First-principles data

compound	space group	theory	heat of fusion by a potential corrected by DFT [kJ/mol]	volume change on fusion from a machine-learning potential with DFT corrections [%]	Tm [K]
YZr₄N₄	I4/m	PET-MAD corrected by r2SCAN, by thermodynamic integration	391.5	14.7	2612